First-principles data

1. CuHg8Zn7O16 in P-1: r²SCANh (remark: the magnetic order is undecided) net moment 1.00 μB/formula unit
2. TiBiAl2O6 in P4/mmm: DFT-LDA (remark: another spin order may be lower) net moment 1.00 μB/formula unit
3. SnMoO2 in P2/c: r²SCAN+U+rVV10 total spin moment 0.00 μB/formula unit
4. LiIrBeAl in F-43m: r²SCAN total spin moment per formula unit 0.00 μB
5. CaFe3Ti4O12 in Im-3: r²SCAN+U total magnetic moment 12.0 μB/formula unit
6. V3BO in Cmcm: r²SCAN total spin moment per formula unit 0.00 μB
7. alpha-CoI2 in P-3m1: PBE+D3 (remark: in its own antiferromagnetic order) net magnetic moment 0.00 μB/formula unit
8. Re2N in P63/mmc: r²SCAN net moment per formula unit 0.00 μB
9. HfCoAl in Pnma: r²SCAN total magnetic moment 0.00 μB per formula unit
10. ScZr3 in P63/mmc: r²SCAN total spin moment 0.00 μB/formula unit
11. Dy2Rh2In in Immm: r²SCAN (remark: 4f moments left out) net moment per formula unit 0.00 μB
12. HfTeSe4 in P2/m: optB86b-vdW total spin moment 0.00 μB per formula unit
13. Ca3IrO6 in R-3: r²SCAN total magnetic moment per formula unit 0.00 Bohr magnetons
14. VCoPt2 in P4/mmm: r²SCAN total magnetic moment 0.1 μB per formula unit
15. CaTmMn2C2 in P-4m2: r²SCAN (remark: 4f moments left out) total magnetic moment 0.00 μB/formula unit
16. W3VS7Se in P3m1: GGA-PBEsol (remark: another spin order may be lower) total spin moment 0.67 μB/formula unit